First-principles data

Q: What does HSE give for Sm2Hg2W3O12(SeO4) (space group #1) (remark: 4f levels left out)?
A: The calculated minimum direct band gap is 4.13 eV and the bandgap calculated with spin–orbit coupling (SOC) is 3.83 eV.

Task: estimate the r2SCAN+rVV10 result for LaS (100) (Fm-3m) deposited on SrZrO3 (100) (Pm-3m).
Answer: minimum atom–atom distance between film and substrate 2.49 Å and interface dipole 1.28 eV

Task: estimate the r2SCAN+rVV10 result for C12H8MnN8 (space group P21).
Answer: C11 26.9 GPa, C12 18.0 GPa, C13 7.9 GPa, C22 31.2 GPa, C23 7.2 GPa and C33 32.9 GPa

Task: estimate the r²SCAN result for LiBaZr2F11 (space group #87).
Answer: average phonon frequency of the Li atoms 342 1/cm, average phonon frequency of the Ba atoms 86 1/cm, average phonon frequency of the Zr atoms 250 1/cm and average phonon frequency of the F atoms 305 1/cm

Task: estimate the r²SCAN result for CuAu2Zn3 (space group #65).
Answer: average QTAIM charge of Cu 0.02 e, average QTAIM charge of Au -0.70 e and average QTAIM charge of Zn 0.46 e

Q: What does r²SCAN give for a neutral vacant niobium site in Nb2CuC MAX phase (32-atom cell)?
A: The average DOS within approximately ±0.4 eV of the Fermi level is 0.610 states/eV per atom.

Task: estimate the GGA-PBEsol result for K2AlH5 (space group #123).
Answer: lowest optical phonon frequency at Γ (imaginary shown as negative) 103.8 1/cm, ε_∞ (isotropic average) 3.062, zero-frequency electronic refractive index (directional average) 1.750 and optical anisotropy Δn (n_e − n_o) 0.119

Q: What does r²SCAN give for rock-salt titanium(III) nitride (space group #225)?
A: The Raman scattering efficiency of the most intense mode is 0 ×10⁻⁹ per cm per sr and the differential Raman cross section per unit volume summed over all lines is 0 ×10⁻⁹ per cm per sr.

Task: estimate the r2SCAN+U result for PrEuTiO4 (space group Pca21).
Answer: ΔH_f -3.32 eV atom⁻¹

Task: estimate the r2SCAN + SOC result for InTeSe3 (space group #11) (remark: The undoped crystal's own electrons and holes change the coefficient by 10 μV/K or more up to 10²¹ per cm³ at 300 K, up to 10²¹ at 600 K and up to 10²¹ at 900 K, and the second set's often at heavier doping and lower temperature too. Those values hang on the overlap, and on giving electrons and holes the same relaxation time. r2SCAN can close a real gap. HSE06 gives these bands no gap).
Answer: smallest principal value of intrinsic σ/τ at 300 K 1.5 ×10¹⁸ per Ω m s, smallest principal value of intrinsic σ/τ at 600 K 3.5 ×10¹⁸ per Ω m s and smallest principal value of intrinsic σ/τ at 900 K 5.9 ×10¹⁸ per Ω m s

Task: estimate the r2SCAN+rVV10 result for Ba6IrP2Br3 (space group #12) (at 300 K).
Answer: 50% quantile of the κ_L-weighted phonon frequency distribution 36 1/cm and 90% quantile of the κ_L-weighted phonon frequency distribution 80 1/cm

Q: What does r²SCAN give for La4ZrN5 (space group I4)?
A: The La 5d electron count per atom (filled states) is 1.5, the occupied La 5d band center relative to the Fermi level is -2.92 eV, the La 4f electron count per atom (filled states) is 0.2, the occupied La 4f band center relative to the Fermi level is -2.51 eV, the Zr 4d electron count per atom (filled states) is 2.1 and the occupied Zr 4d band center relative to the Fermi level is -3.32 eV.